Simulation summary

## Cu [Fm-3m]
GGA-PBEsol results
volume of the unit cell: 45.39 Å³
number of atoms in the cell: 4

## Pb3Sn2SeSTe3 [C2]
LDA results
volume of the unit cell: 1158 Å³
number of atoms in the cell: 40

## Cs2AgAs2O7 [Cm]
r²SCAN results
volume of the unit cell (Z = 2): 474.5 Å³

## CaSn2O5 [C2/c]
r²SCAN results
volume of the unit cell (Z = 4): 450.3 Å³

## ScSnTe [P4/nmm]
r²SCAN results
volume of the unit cell: 151.7 Å³
number of atoms in the cell: 6

## triclinic TmY7Ac8O24 [P-1]
r²SCAN results
volume of the unit cell: 637.2 Å³
number of formula units Z: 1
volume per atom: 15.93 Å³

## cubic Cs2Ge2O3 [I213]
r2SCAN+rVV10 results
volume of the unit cell: 620.5 Å³
number of formula units Z: 4

## trigonal Cs2LiInCl6 [P-3m1]
r2SCAN+D3(BJ)-ATM results
volume of the unit cell (Z = 1): 283.1 Å³

## tetragonal CuGaCl4 [I-4]
HSE results
volume of the unit cell (Z = 2): 340.3 Å³

## orthorhombic CsAu2P [Cmcm]
r²SCAN results
volume of the unit cell: 505.4 Å³
number of atoms in the cell: 16
volume per atom: 31.59 Å³

## tetragonal Co3In2 [P4/mmm]
r²SCAN results
volume of the unit cell (Z = 2): 143.4 Å³

## trigonal NbWS3Se [P3m1]
GFN1-xTB (tight binding) results
volume of the unit cell (Z = 1): 102.2 Å³
volume per atom: 17.03 Å³

## trigonal RbNa2CoV2O8 [P-3m1]
r2SCAN+rVV10 results
volume of the unit cell: 176.8 Å³
number of formula units Z: 1

## tetragonal Hf3TiO8 [I-42m]
PET-MAD-S 1.6 (machine-learned potential) results
volume of the unit cell: 261.1 Å³
number of formula units Z: 2

## trigonal MnGeTeO6 [P312]
r2SCAN+U+rVV10 results
volume of the unit cell: 118.6 Å³
number of formula units Z: 1
volume per atom: 13.18 Å³

## monoclinic Ag3Al4 [C2/m]
GGA-PBEsol results
volume of the unit cell (Z = 2): 226.9 Å³

## Pb2HfZrO6 [I4mm]
GGA-PBEsol results
volume of the unit cell (20 atoms): 284.3 Å³
volume per atom: 14.21 Å³

## trigonal LaGd3O6 [P3m1]
MACE-MPA-0 (machine-learned potential) results
volume of the unit cell (10 atoms): 149.6 Å³

## In2Te2S [I41md]
r2SCAN+rVV10 results
volume of the unit cell (20 atoms): 795.0 Å³

## Cd2Zn2SeTe3 [R3m]
GGA-PBE results
volume of the unit cell (hexagonal axes, 24 atoms): 748.7 Å³
volume per atom: 31.20 Å³

## trigonal Ga2V4O9 [P-3c1]
r2SCAN+rVV10 results
volume of the unit cell (Z = 2): 295.8 Å³

## monoclinic PtPdSe4 [P21/c]
rev-vdW-DF2 results
volume of the unit cell (12 atoms): 267.5 Å³

## Ti2AuN MAX phase
r²SCAN results
volume of the unit cell (8 atoms): 107.4 Å³
volume per atom: 13.43 Å³

## ThFe3Co2 [P6/mmm]
r²SCAN results
volume of the unit cell: 90.30 Å³
number of atoms in the cell: 6

## triclinic La2Ge2VN5 [P-1]
r²SCAN results
volume of the unit cell: 318.4 Å³
number of atoms in the cell: 20
volume per atom: 15.92 Å³

## Bi2ZnS4 [Fd-3m]
r2SCAN+rVV10 results
volume of the unit cell (56 atoms): 1383 Å³

## monoclinic Ag7Cu [C2/m]
PET-OMAD-S (machine-learned potential) results
volume of the unit cell (Z = 2): 256.0 Å³

## delta-tungsten mononitride
AM05 results
volume of the unit cell (2 atoms): 20.17 Å³

## tetragonal Ba2Cu2CmNbO8 [P4/mmm]
r²SCAN results
volume of the unit cell: 187.5 Å³
number of atoms in the cell: 14
volume per atom: 13.39 Å³

## monoclinic Sc5SiSeS3 [Cm]
GGA-PBEsol results
volume of the unit cell (Z = 2): 362.5 Å³

## Cs2AgBiCl6 double perovskite [Fm-3m]
GGA-PBEsol results
volume of the unit cell: 1216 Å³
number of atoms in the cell: 40
volume per atom: 30.40 Å³

## monoclinic HoGaBr6 [C2/c]
r2SCAN+rVV10 results
volume of the unit cell (Z = 4): 1140 Å³